## 1L HfSe₂/Zn(10-10) interface
r2SCAN+rVV10 results
vacuum level change (sheet-covered minus bare surface): 0.576 eV